{"compound": "ZnCd5Se6", "space_group": "P31m", "method": "WC", "alloy formation enthalpy from the P63mc parent compounds CdSe and ZnSe [meV/atom]": 2.799}
{"compound": "trigonal Ti₂O(01-11) with an orthorhombic PdSi(011) overlayer", "method": "r2SCAN+rVV10", "work of separation (WoS) [J/m²]": 3.02, "minimum interfacial distance [Å]": 2.45, "work function difference (PdSi minus Ti₂O) [eV]": 1.25}
{"compound": "Pt₇Al", "space_group": "Fm-3m, cubic", "method": "r2SCAN", "E_f [eV per atom]": -0.35}
{"compound": "YBiTe", "space_group": "P4/nmm", "method": "r2SCAN+rVV10", "shear elastic modulus [GPa]": 34.7, "Young's modulus (Y) [GPa]": 88.0, "Poisson's ratio (μ)": 0.27, "ρ_calc [g/cc]": 7.97, "incompressibility K [GPa]": 62.8, "universal anisotropy index A^U": 1.0}
{"compound": "RbHoSiSe₄", "space_group": "P2₁/m, monoclinic", "method": "r2SCAN+rVV10", "remark": "4f levels left out", "energy above the convex hull [meV/atom]": 0.0, "ρ_calc [g/cc]": 5.02}
{"compound": "YCoSn", "space_group": "Pnma", "system": "(100) surface, 3.6 Å film", "method": "PBEsol", "surface energy per unit area [J/m²]": 1.32}
{"compound": "Am(SO₄)(OH)", "space_group": "P2₁/c, monoclinic", "method": "r2SCAN", "E_f [eV per atom]": -2.08}
{"compound": "C₅H₃N₃OS", "space_group": "C2/c, monoclinic", "method": "r2SCAN + spin-orbit coupling", "valence-band spin splitting Δv [meV]": 0.00, "coefficient α of the SOC-induced valence-band spin splitting [eV Å]": 0.00, "spin splitting ΔCB [meV]": 0.00, "spin-splitting parameter α of the conduction band [eV Å]": 0.00}